Simulation summary

LaScPd2 in P4/mmm, tetragonal by r2SCAN+SOC → unit cell volume (4 atoms) 83.72 Å³
anatase HfO2 in I41/amd by GGA-PBEsol → conventional cell volume (Z = 4) 165.0 Å³
Pt3Ni5 in Cmmm, orthorhombic by MACE-MPA-0 (machine-learned potential) → unit cell volume 205.7 Å³, number of formula units Z 2
Mo2Ni in Fm-3m by GGA-PBE → cell volume (12 atoms) 190.1 Å³
Ca4Ni4Si3Ge in R3 by HSE06 hybrid DFT → cell volume (hexagonal axes) 691.5 Å³, number of formula units Z 3
LuIn in P4/mmm by GGA-PBEsol → unit cell volume (Z = 1) 47.65 Å³
HfSn2S5Se in P3m1, trigonal by PBE+D3(BJ) → unit cell volume 204.5 Å³, number of formula units Z 1
SrZn2Ga2N4 in P4/m by r2SCAN meta-GGA → cell volume V (18 atoms) 225.0 Å³